intermetallic HfPd5Pt6 (space group P2/m, No. 10)
functional: r2SCAN
unit cell volume (Z = 1): 184.9 Å³

zinc chloride (ZnCl2) (space group P42/nmc, No. 137)
functional: r2SCAN+D3(BJ)
unit cell volume: 142.7 Å³
number of formula units Z: 2

ordered HfPtZn0.5Cd0.5 (space group P-1, No. 2)
functional: PET-OMat-S (machine-learned potential)
unit cell volume: 109.1 Å³
number of atoms in the cell: 6
volume per atom: 18.18 Å³

ordered GaTe0.25Se0.5S0.25 (space group Pm, No. 6)
functional: rVV10
unit cell volume (8 atoms): 212.8 Å³

rock-salt hafnium nitride (space group Fm-3m, No. 225)
functional: PBE
unit cell volume (8 atoms): 93.80 Å³

monoclinic hafnia (space group P21/c, No. 14)
functional: PET-OMat-S (machine-learned potential)
unit cell volume (Z = 4): 140.1 Å³

α-BeCl2 (space group Ibam)
functional: PBE+D3(BJ)
remark: doubtful
unit cell volume (12 atoms): 265.2 Å³
volume per atom: 22.10 Å³

intermetallic V2MoRu (space group Fm-3m, No. 225)
functional: LDA
unit cell volume (Z = 4): 211.1 Å³